| Formula | Symmetry | System | measured | Theory | Remark | Result |
|---|---|---|---|---|---|---|
| NiCuCl$_{6}$ | R$\bar{3}$ | - | - | PBEsol+DMFT | - | linear specific heat coefficient γ 25.392 mJ/(mol K²) |
| CuGa$_{2}$ | Fm$\bar{3}$m | - | - | r²SCAN | - | ΔE$_{hull}$ 0.0 meV/atom; cohesive energy (E$_{coh}$) 3.29 eV atom⁻¹; density of states at the Fermi level 0.29 per eV per atom; band value of the electronic specific heat coefficient 2.04 mJ/(mol K²); crystal density 7.09 g/cc |
| MnRu$_{2}$Li | R$\bar{3}$m | pressure: 9 GPa | - | PBEsol+DMFT | - | linear specific heat coefficient γ 18.996 mJ/(mol K²) |
| Sc$_{3}$GaAl$_{2}$N$_{6}$ | P$\bar{3}$m1 | - | - | GGA-PBEsol | - | min. optical phonon freq. at Γ (imag. as negative) 97.92 cm⁻¹; orientationally averaged electronic relative permittivity ε$_{r}$,∞ 8.344; mean coefficient of linear thermal expansion at T = 300 K 8.718 10⁻⁶/K; mode-averaged Grüneisen parameter at T = 300 K 1.934; isobaric heat capacity C$_{p}$ at T = 300 K 225.5 J/(mol K); entropy at 298.15 K 193.7 J/(mol K) |
| Ag$_{3}$MnF$_{8}$ | R$\bar{3}$ | - | - | r²SCAN+U | - | ΔE$_{hull}$ 0.0 meV/atom; density of states at the Fermi level 0.41 per eV per atom; band value of the electronic specific heat coefficient 11.5 mJ/(mol K²); crystal density 5.45 g/cc |
| amorphous Ga50Hf50 oxide | - | - | - | r²SCAN+rVV10 | a learned potential made the glass | vibrational entropy (300 K) 2.41 k_B per atom; zero-point vibrational energy 68.9 meV/atom |
| orthopyroxene zinc metasilicate (ZnSiO3) | - | - | ZnSiO3 (monoclinic, C2/c): heat capacity = 84.8 J/(mol K) (298 K) | r²SCAN | - | constant-volume heat capacity at 50 K 13.0 J/(mol K); constant-volume heat capacity at 100 K 34.0 J/(mol K); constant-volume heat capacity at 200 K 65.0 J/(mol K); constant-volume heat capacity at 298 K 84.0 J/(mol K); constant-volume heat capacity at 600 K 109.5 J/(mol K); constant-volume heat capacity at 1000 K 118.5 J/(mol K) |
| WMoIrPt | Pmmm | - | - | r²SCAN | - | min. optical phonon freq. at Γ (imag. as negative) 88.79 cm⁻¹; mean coefficient of linear thermal expansion at T = 300 K 6.784 10⁻⁶/K; mode-averaged Grüneisen parameter at T = 300 K 2.512; isobaric heat capacity C$_{p}$ at T = 300 K 98.36 J/(mol K); entropy at 298.15 K 141.08 J/(mol K) |
| CoPtAl$_{2}$ | P4/mmm | - | - | PBEsol+DMFT | - | linear specific heat coefficient γ 4.000 mJ/(mol K²) |
| LaIrGa$_{2}$Al$_{4}$ | P4/mmm | - | - | r²SCAN | - | ΔE$_{hull}$ 0.0 meV/atom; cohesive energy (E$_{coh}$) 4.63 eV atom⁻¹; density of states at the Fermi level 0.29 per eV per atom; band value of the electronic specific heat coefficient 5.44 mJ/(mol K²); crystal density 6.40 g/cc; formation energy with SOC -0.741 eV atom⁻¹ |
| Ni3Sn-type Mn$_{3}$Sn | - | - | - | r²SCAN | - | constant-volume heat capacity at 50 K 28.8 J/(mol K); constant-volume heat capacity at 100 K 67.2 J/(mol K); constant-volume heat capacity at 200 K 89.6 J/(mol K); constant-volume heat capacity at 298 K 95.2 J/(mol K); constant-volume heat capacity at 600 K 98.4 J/(mol K); constant-volume heat capacity at 1000 K 99.2 J/(mol K) |
| YbAg$_{2}$Sn | Fm$\bar{3}$m | - | - | r²SCAN | - | ΔE$_{hull}$ 67 meV/atom; cohesive energy (E$_{coh}$) 3.13 eV atom⁻¹; density of states at the Fermi level 0.43 per eV per atom; band value of the electronic specific heat coefficient 4.04 mJ/(mol K²); crystal density 9.97 g/cc; formation energy with SOC -0.370 eV atom⁻¹ |
| LaPd$_{4}$Ga | Cmmm | - | - | PBEsol+DMFT | - | linear specific heat coefficient γ 4.182 mJ/(mol K²) |
| Sc3ZrN4 | Cmmm | - | - | r²SCAN | - | constant-volume heat capacity at 50 K 7.2 J/(mol K); constant-volume heat capacity at 100 K 42.4 J/(mol K); constant-volume heat capacity at 200 K 113.6 J/(mol K); constant-volume heat capacity at 298 K 150.4 J/(mol K); constant-volume heat capacity at 600 K 185.6 J/(mol K); constant-volume heat capacity at 1000 K 194.4 J/(mol K) |
| Co$_{5}$Ge | Cmmm | - | - | r²SCAN | - | vibrational entropy S$_{vib}$ at T = 50 K 9.6 J/(mol K); vibrational entropy S$_{vib}$ at T = 100 K 46.8 J/(mol K); vibrational entropy S$_{vib}$ at T = 200 K 121.2 J/(mol K); vibrational entropy S$_{vib}$ at T = 298 K 174.0 J/(mol K); vibrational entropy S$_{vib}$ at T = 600 K 274.8 J/(mol K); vibrational entropy S$_{vib}$ at T = 1000 K 350.4 J/(mol K) |
| LaIr$_{2}$In$_{7}$ | I4/mmm | - | - | r²SCAN | - | ΔE$_{hull}$ 30 meV/atom; cohesive energy (E$_{coh}$) 3.92 eV atom⁻¹; density of states at the Fermi level 0.52 per eV per atom; band value of the electronic specific heat coefficient 12.2 mJ/(mol K²); crystal density 9.37 g/cc; formation energy with SOC -0.427 eV atom⁻¹ |
| Bi3InMo2O12 | C2/c | - | - | r²SCAN | - | constant-volume heat capacity at 50 K 90 J/(mol K); constant-volume heat capacity at 100 K 185 J/(mol K); constant-volume heat capacity at 200 K 297 J/(mol K); constant-volume heat capacity at 298 K 353 J/(mol K); constant-volume heat capacity at 600 K 418 J/(mol K); constant-volume heat capacity at 1000 K 437 J/(mol K) |
| K$_{3}$Bi$_{3}$HfSe$_{8}$ | R$\bar{3}$m | - | - | r²SCAN+rVV10 | - | constant-volume heat capacity at 50 K 176 J/(mol K); constant-volume heat capacity at 100 K 297 J/(mol K); constant-volume heat capacity at 200 K 351 J/(mol K); constant-volume heat capacity at 298 K 363 J/(mol K); constant-volume heat capacity at 600 K 372 J/(mol K); constant-volume heat capacity at 1000 K 374 J/(mol K) |
| SrRu$_{2}$O$_{8}$ | R$\bar{3}$ | - | - | r²SCAN | - | vibrational entropy S$_{vib}$ at T = 50 K 41 J/(mol K); vibrational entropy S$_{vib}$ at T = 100 K 110 J/(mol K); vibrational entropy S$_{vib}$ at T = 200 K 221 J/(mol K); vibrational entropy S$_{vib}$ at T = 298 K 300 J/(mol K); vibrational entropy S$_{vib}$ at T = 600 K 464 J/(mol K); vibrational entropy S$_{vib}$ at T = 1000 K 596 J/(mol K) |
| Rh$_{2}$NbGe | I4/mmm | - | - | r²SCAN | - | ΔE$_{hull}$ 67 meV/atom; cohesive energy (E$_{coh}$) 5.85 eV atom⁻¹; density of states at the Fermi level 0.51 per eV per atom; band value of the electronic specific heat coefficient 4.84 mJ/(mol K²); crystal density 10.46 g/cc |
| zinc-blende ZnSe | F-43m | - | standard entropy = 72.12 J/(mol K) (298 K, from fit to measured heat capacities, calorimetry) | r²SCAN | - | vibrational entropy S$_{vib}$ at T = 50 K 9.2 J/(mol K); vibrational entropy S$_{vib}$ at T = 100 K 26.2 J/(mol K); vibrational entropy S$_{vib}$ at T = 200 K 53.6 J/(mol K); vibrational entropy S$_{vib}$ at T = 298 K 72.0 J/(mol K); vibrational entropy S$_{vib}$ at T = 600 K 105.8 J/(mol K); vibrational entropy S$_{vib}$ at T = 1000 K 131.2 J/(mol K) |
| YCrS$_{3}$ | Pnma | - | - | r²SCAN | - | constant-volume heat capacity at 50 K 21.5 J/(mol K); constant-volume heat capacity at 100 K 60.5 J/(mol K); constant-volume heat capacity at 200 K 100.0 J/(mol K); constant-volume heat capacity at 298 K 112.5 J/(mol K); constant-volume heat capacity at 600 K 121.5 J/(mol K); constant-volume heat capacity at 1000 K 123.5 J/(mol K) |
| Ba2Sr6Mg | Immm | - | - | r²SCAN | - | ΔE$_{hull}$ 84 meV/atom; cohesive energy (E$_{coh}$) 1.78 eV atom⁻¹; density of states at the Fermi level 1.00 per eV per atom; band value of the electronic specific heat coefficient 21.15 mJ/(mol K²); crystal density 2.71 g/cc |
| Ni$_{2}$PdSb | Pmmn | - | - | r²SCAN | - | ΔE$_{hull}$ 76 meV/atom; cohesive energy (E$_{coh}$) 4.15 eV atom⁻¹; density of states at the Fermi level 0.63 per eV per atom; band value of the electronic specific heat coefficient 5.96 mJ/(mol K²); crystal density 10.39 g/cc; formation energy with SOC -0.153 eV atom⁻¹ |
| Fe$_{2}$CoGe | F$\bar{4}$3m | - | - | r²SCAN | - | constant-volume heat capacity at 50 K 15.2 J/(mol K); constant-volume heat capacity at 100 K 50.8 J/(mol K); constant-volume heat capacity at 200 K 82.4 J/(mol K); constant-volume heat capacity at 298 K 91.2 J/(mol K); constant-volume heat capacity at 600 K 97.6 J/(mol K); constant-volume heat capacity at 1000 K 98.8 J/(mol K) |
| Ti$_{2}$GeSi$_{2}$ | Immm | - | - | PBEsol+DMFT | - | linear specific heat coefficient γ 3.515 mJ/(mol K²) |
| PdSb intermetallic | - | - | - | r²SCAN | - | relative volume of formation -11.33 %; ΔH$_{f}$ -84.16 kJ/mol; energy above competing phases -6.58 kJ/mol; tensile modulus 92.500 GPa; bulk elastic modulus 114.8 GPa; modulus of elasticity in shear 33.8 GPa |
| Ni$_{5}$Cu$_{2}$Au$_{2}$ | Immm | +2% (001) biaxial strain, out-of-plane dimension fixed | - | PBEsol+DMFT | - | linear specific heat coefficient γ 84.879 mJ/(mol K²) |
| VW$_{2}$CN$_{2}$ (11$\bar{2}$0) surface | P$\bar{6}$m2 | 4.3 Å thick film | - | PBEsol+DMFT | - | linear specific heat coefficient γ 11.682 mJ/(mol K²) |
| LaZr$_{2}$F$_{11}$ | Ibam | - | - | r²SCAN | - | vibrational entropy S$_{vib}$ at T = 50 K 34 J/(mol K); vibrational entropy S$_{vib}$ at T = 100 K 108 J/(mol K); vibrational entropy S$_{vib}$ at T = 200 K 249 J/(mol K); vibrational entropy S$_{vib}$ at T = 298 K 360 J/(mol K); vibrational entropy S$_{vib}$ at T = 600 K 582 J/(mol K); vibrational entropy S$_{vib}$ at T = 1000 K 756 J/(mol K) |
| MgTlP | R$\bar{3}$m | - | - | r²SCAN+rVV10 | - | ΔE$_{hull}$ 55 meV/atom; cohesive energy (E$_{coh}$) 2.99 eV atom⁻¹; density of states at the Fermi level 0.06 per eV per atom; band value of the electronic specific heat coefficient 0.42 mJ/(mol K²); crystal density 5.75 g/cc; formation energy with SOC -0.387 eV atom⁻¹ |
| tetragonal SrCuO$_{2}$ | - | pressure: 8 GPa | - | PBEsol+DMFT | - | linear specific heat coefficient γ 2.872 mJ/(mol K²) |